{"compound": "Ba2InTeO6", "space_group": "Fm-3m", "method": "DFT-r2SCAN", "unscreened Drude plasma frequency ħω_p [eV]": 3.18, "position of the lowest plasmon resonance [eV]": 1.25, "interband threshold energy E_ib [eV]": 1.33, "transparency window width above the plasmon energy [eV]": 0.08, "solar absorptance of an opaque sample [%]": 71, "T_vis of a 10 nm film [%]": 88}
{"compound": "LiIn(IO3)4", "space_group": "P-1", "system": "electrons", "method": "r2SCAN + SOC", "Seebeck coefficient at 900 K and a carrier concentration of 1e+18 cm⁻³ [uV/K]": -709, "Seebeck coefficient at 900 K and a carrier concentration of 1e+19 cm⁻³ [uV/K]": -511, "Seebeck coefficient at 900 K and a carrier concentration of 1e+20 cm⁻³ [uV/K]": -314, "Seebeck coefficient at 900 K and a carrier concentration of 1e+21 cm⁻³ [uV/K]": -130}